Simulation summary

According to r2SCAN+rVV10, monoclinic C6H14N2 [No. 14] has a nearest neighbours (C–H) of 1.09 Å and a nearest neighbours (C–N) of 1.45 Å.
According to r2SCAN, cubic Ba2 Hf1 S6 V1 [No. 225] has a nearest neighbours (V–S) of 2.37 Å, a nearest neighbours (Hf–S) of 2.49 Å and a nearest neighbours (Ba–S) of 3.44 Å.
According to r2SCAN, hexagonal Ga1 La1 Rh1 [No. 189] has a nearest neighbours (Rh–Ga) of 2.66 Å and a nearest neighbours (La–Rh) of 2.99 Å.
At the r2SCAN level, rhombohedral Au3 Mg1 Zn3 [No. 148] shows a nearest neighbours (Au–Zn) of 2.59 Å and a nearest neighbours (Mg–Au) of 2.77 Å.
At the r2SCAN level, tetragonal Al8 Au4 Ga1 Sr1 [No. 99] shows a nearest neighbours (Au–Al) of 2.60 Å, a nearest neighbours (Au–Ga) of 2.62 Å and a nearest neighbours (Sr–Ga) of 3.27 Å.
At the r2SCAN level, Ti4Co3Pd [R-3m] shows a nearest neighbours (Ti–Co) of 2.54 Å and a nearest neighbours (Ti–Pd) of 2.67 Å.
According to r2SCAN, tetragonal Ca2 Cu1 Ge4 Ni3 [No. 115] has a nearest neighbours (Ni–Ge) of 2.37 Å, a nearest neighbours (Cu–Ge) of 2.41 Å and a nearest neighbours (Ca–Ge) of 3.12 Å.
At the r2SCAN level, monoclinic Co3 Er2 Si5 [No. 15] shows a nearest neighbours (Co–Si) of 2.23 Å and a nearest neighbours (Er–Si) of 2.83 Å.
According to r2SCAN+rVV10, monoclinic Rb3 S3 Zr1 [No. 12] has a nearest neighbours (Zr–S) of 2.42 Å and a nearest neighbours (Rb–S) of 3.13 Å.
According to r2SCAN, cubic Ir1 Si1 V1 [No. 216] has a nearest neighbours (Ir–Si) of 2.47 Å and a nearest neighbours (V–Ir) of 2.47 Å.
At the r2SCAN+rVV10 level, orthorhombic Br5 In2 Li1 Mg1 [No. 36] shows a nearest neighbours (Li–Br) of 2.45 Å, a nearest neighbours (Mg–Br) of 2.67 Å and a nearest neighbours (In–Br) of 3.11 Å.
According to r2SCAN, TaVAl2 [I4/mmm] has a nearest neighbours (Al–Al) of 2.73 Å and a nearest neighbours (Ta–V) of 2.73 Å.